First-principles data

crystal & space group & system & functional & result \\
\hline
Hf2ZrIrAu2Al3(010) surface & Amm2 & 17.5 Å film & TM & work function Φ 3.72 eV \\
C10H7ClN4 & P-1 & - & r²SCAN+rVV10 & effective electron mass along a direction 14° from [010] 3.0 m₀; conduction-band effective mass at 7° from [10−1] 5.2 m₀; conduction-band effective mass at 14° from [1−11] 12 m₀ \\
KBS2O8 & P4/ncc & at 600 K & r2SCAN & phononic part of the thermal conductivity 1.3 W/(m·K); isotopically pure lattice thermal conductivity 1.3 W/(m·K); lattice thermal conductivity κL for 100 nm grains 1.2 W/(m·K); lattice heat diffusivity 0.46 mm²/s; CV 2.73 MJ/(m³ K) \\
Sr4Se3S & P4/mmm & Se_i, in the growth that favours it most & r²SCAN+rVV10 with HSE06 band edges & formation energy at the VBM for charge state +2 1.21 eV; formation energy at the VBM for charge state -1 4.72 eV \\
K2CaThSe4 & P2/m & at 300 K & r²SCAN+rVV10 & third-order force as a percentage of the second-order force for classical thermal displacements 20; 4ph percentage of the scattering rate of heat-carrying modes 9; tunnelling contribution as a percentage of thermal conductivity 4 \\
Zr2Ti3Ru & R-3m & recoil-free γ-ray resonance absorption by ruthenium-99 & r2SCAN & δIS (Ru, rel. to Ru metal) 0.28 mm/s; ruthenium nuclear quadrupole coupling e²Qq 1.19 mm/s; principal component of the electric field gradient at the ruthenium site 15.3 ×10²¹ V/m²; EFG asymmetry parameter η at the Ru site 0.00 \\
B2S2O9 & C2 & conduction electrons & HSE06+SOC & thermoelectric power at 600 K and a carrier density of 1e+18 cm⁻³ -524 μV K⁻¹; thermoelectric power at 600 K and a carrier density of 1e+19 cm⁻³ -327 μV K⁻¹; thermoelectric power at 600 K and a carrier density of 1e+20 cm⁻³ -146 μV K⁻¹; thermoelectric power at 600 K and a carrier density of 1e+21 cm⁻³ -32 μV K⁻¹ \\
Ba2Pd6InAs & R-3m & - & r2SCAN & mean Bader basin volume V_Bader of Ba 28.2 Å^3; mean Bader basin volume V_Bader of Pd 22.7 Å^3; mean Bader basin volume V_Bader of In 20.8 Å^3; mean Bader basin volume V_Bader of As 18.6 Å^3 \\
MgTlBiCl6 & P312 & -2.4% biaxial strain in the (11-20) plane & PBEsol & lowest ω_opt(Γ) (< 0 if imaginary) 22.50 cm-1; average ε∞ 3.658; zero-frequency electronic refractive index (directional average) 1.913 \\
In4GaAlSb6 & P3m1 & - & PBEsol & G_VRH 22.35 GPa; Young's modulus (Voigt–Reuss–Hill average) 57.55 GPa; elastic stiffness coefficient c11 78.60 GPa; elastic stiffness coefficient c12 30.76 GPa; elastic stiffness coefficient c13 25.78 GPa \\
HfV2P & Cmcm & - & r2SCAN & density of electronic states g(E) within roughly 0.4 eV on either side of the Fermi level 0.511 states/eV per atom \\
ScNbCoRu & P4mm & - & r²SCAN+SOC & m_orb(Sc) for M ∥ c -0.002 μB; m_orb(Nb) for M ∥ c 0.001 μB; m_orb(Co) for M ∥ c 0.051 μB; orbital moment of Nb for a-axis magnetisation 0.004 μB; orbital moment of Co for a-axis magnetisation 0.049 μB \\